DFT results

1T-platinum disulfide was studied in LDA (remark: doubtful: it relaxed to a cell whose proportions differ from the given one's by over 8%), where its unit-cell volume (Z = 1) equals 49.15 Å³.
Within r²SCAN+rVV10, SnRu2Se4 (space group Fd-3m) is found to have a unit-cell volume of 1237 Å³ and a number of formula units Z of 8.
Nb3TaMo4 (space group P4/mmm) was studied in r²SCAN+rVV10, where its unit-cell volume equals 132.3 Å³ and its number of formula units Z equals 1.
wurtzite InN (space group P63mc) was studied in PBE, where its unit-cell volume (4 atoms) equals 64.36 Å³.
Cd3HgTe4 (space group Cm) was studied in PET-OMAD-S (machine-learned potential), where its unit-cell volume equals 549.5 Å³ and its number of formula units Z equals 2.
Within PBEsol, Ca2PbCl6 (space group P-31m) is found to have a unit-cell volume (9 atoms) of 276.6 Å³.
Within rVV10, Zr4FeNiSb2 (space group Pm) is found to have a unit-cell volume of 163.3 Å³, a number of formula units Z of 1 and a volume per atom of 20.41 Å³.
Within PET-OMAD-S (machine-learned potential), In5P3As2 (space group C2) is found to have a unit-cell volume of 529.8 Å³, a number of atoms in the cell of 20 and a volume per atom of 26.49 Å³.